Computed values

Crystal & Space group & Theory & Result \\
\hline
BiO(NO3) & Pcca & r2SCAN+rVV10 & N–O nearest-neighbor distance 1.20 Å; Bi–O nearest-neighbor distance 2.29 Å \\
La$_{5}$CoIn$_{2}$ & Pbam, No. 55 & DFT-r2SCAN & La–Co nearest-neighbor distance 2.53 Å; La–In nearest-neighbor distance 3.31 Å \\
La$_{4}$In$_{3}$Sn & I4/mmm, No. 139 & DFT-r2SCAN & La–In nearest-neighbor distance 3.40 Å; La–Sn nearest-neighbor distance 3.42 Å \\
Ag$_{8}$OF$_{6}$ & R$\bar{3}$, No. 148 & DFT-r2SCAN & Ag–F nearest-neighbor distance 2.18 Å; Ag–O nearest-neighbor distance 2.25 Å \\